DFT results

r²SCAN run on Mg3Zn2O5 (space group Immm), at 6 GPa finished: longest distance from Zn to its first shell of neighbours = 2.129 Å, change in volume = -3.081 %